Calculated properties

Formula, experiment, Method, Result
interface of InAsP (P fraction 0.5625) with InGaAs (In fraction 0.625) on InP(001), -, HSE06+SOC, electron barrier from the first layer into the second -0.171 eV; hole barrier from the first layer into the second -0.190 eV; theoretical first layer's gap 0.896 eV; theoretical second layer's gap 0.536 eV
interface of β-Ga2O3 with β-(Al0.75In0.25)2O3 on β-Ga2O3(−201), -, a dielectric-dependent hybrid+SOC, electron barrier from the first layer into the second 1.009 eV; theoretical first layer's gap 5.050 eV; theoretical second layer's gap 6.107 eV
interface of InAsP (P fraction 0.8125) with InAsP (P fraction 0.625) on InP(001), -, HSE06+SOC, electron barrier from the first layer into the second -0.087 eV; hole barrier from the first layer into the second -0.123 eV; theoretical first layer's gap 1.166 eV; theoretical second layer's gap 0.956 eV
interface of ZnMgSe (Zn fraction 0.0625) with CdSSe (Se fraction 0.4375) on InP(001), -, HSE06+SOC, electron barrier from the first layer into the second -1.183 eV; hole barrier from the first layer into the second -0.519 eV; theoretical first layer's gap 3.398 eV; theoretical second layer's gap 1.697 eV
interface of GaPSb (Sb fraction 0.25) with AlGaAs (Al fraction 0.9375) on AlAs0.625P0.375(001), -, HSE06+SOC, electron barrier from the first layer into the second -0.277 eV; hole barrier from the first layer into the second 0.576 eV; theoretical first layer's gap 1.57 eV; theoretical second layer's gap 1.87 eV
interface of CdSe with Cd0.3125Mg0.6875S0.9375Se0.0625 on Zn0.375Cd0.625Se(001), -, HSE06+SOC, electron barrier from the first layer into the second 0.989 eV; hole barrier from the first layer into the second 0.934 eV; theoretical first layer's gap 1.33 eV; theoretical second layer's gap 3.25 eV
interface of InAs with InP on InP(001), the interface of InP with InAs: conduction band offset 0.5 eV (InP's edge is the higher), HSE06+SOC, electron barrier from the first layer into the second 0.485 eV; hole barrier from the first layer into the second 0.581 eV; theoretical first layer's gap 0.319 eV; theoretical second layer's gap 1.38 eV
interface of In0.625Al0.375As0.75P0.25 with InAsP (P fraction 0.9375) on In0.4375Al0.5625As(001), -, HSE06+SOC, electron barrier from the first layer into the second -0.200 eV; hole barrier from the first layer into the second 0.128 eV; theoretical first layer's gap 1.389 eV; theoretical second layer's gap 1.317 eV